Calculations on monoclinic zirconia (space group P21/c, #14) with r2SCAN meta-GGA yield an rms displacement of O along one axis at 0 K of 5.4 pm, an rms displacement of O along one axis at 300 K of 7.5 pm, an rms displacement of Zr along one axis at 0 K of 3.2 pm and an rms displacement of Zr along one axis at 300 K of 5.6 pm.
Calculations on wurtzite-stannite copper cadmium germanium sulfide (space group Pmn21, #31) with r2SCAN meta-GGA yield an rms displacement of S along one axis at 0 K of 5.0 pm, an rms displacement of S along one axis at 300 K of 9.6 pm, an rms displacement of Cu along one axis at 0 K of 5.4 pm, an rms displacement of Cu along one axis at 300 K of 12.6 pm, an rms displacement of Ge along one axis at 0 K of 4.1 pm and an rms displacement of Ge along one axis at 300 K of 8.7 pm.
With r2SCAN meta-GGA, we obtain for ScGa3N4 (space group Cm, #8) an rms displacement of N along one axis at 0 K of 5.1 pm, an rms displacement of N along one axis at 300 K of 6.9 pm, an rms displacement of Sc along one axis at 0 K of 4.0 pm, an rms displacement of Sc along one axis at 300 K of 6.7 pm, an rms displacement of Ga along one axis at 0 K of 3.6 pm and an rms displacement of Ga along one axis at 300 K of 6.4 pm.